Within r2SCAN shifted to the HSE06 gap with spin–orbit coupling, CaI2 [P-3m1, no. 164] is found to have a direct-transition absorption onset at α = 1 × 10⁴ cm⁻¹ of 4.98 eV, a calculated absorption onset relative to the band gap of 0.71 eV, a direct-transition absorption onset at α = 10 × 10⁴ cm⁻¹ of 5.03 eV, an absorption coefficient at 589 nm from direct transitions of 0.00 per μm and an ideal PCE at 0.5 μm absorber thickness (direct transitions only) of 0.0 %.
Within r2SCAN shifted to the HSE06 gap, LiSr3TaO6 [R-3c, no. 167] is found to have a direct-transition absorption onset at α = 1 × 10⁴ cm⁻¹ of 5.62 eV, a calculated absorption onset relative to the band gap of 0.22 eV, a direct-transition absorption onset at α = 10 × 10⁴ cm⁻¹ of 5.88 eV, an absorption coefficient at 589 nm from direct transitions of 0.00 per μm and an ideal PCE at 0.5 μm absorber thickness (direct transitions only) of 0.0 %.
C14H12BBrF4O2 [P-1] was studied in r2SCAN+rVV10 shifted to the HSE06 gap, where its direct-transition absorption onset at α = 1 × 10⁴ cm⁻¹ equals 4.81 eV, its calculated absorption onset relative to the band gap equals 0.06 eV, its direct-transition absorption onset at α = 10 × 10⁴ cm⁻¹ equals 4.85 eV, its absorption coefficient at 589 nm from direct transitions equals 0.00 per μm and its ideal PCE at 0.5 μm absorber thickness (direct transitions only) equals 0.0 %.
Within r2SCAN+U shifted to the HSE06 gap, PbCd2CoF8 [P2/m, no. 10] is found to have a direct-transition absorption onset at α = 1 × 10⁴ cm⁻¹ of 4.86 eV, a calculated absorption onset relative to the band gap of 0.28 eV, a direct-transition absorption onset at α = 10 × 10⁴ cm⁻¹ of 5.63 eV, an absorption coefficient at 589 nm from direct transitions of 0.00 per μm and an ideal PCE at 0.5 μm absorber thickness (direct transitions only) of 0.0 %.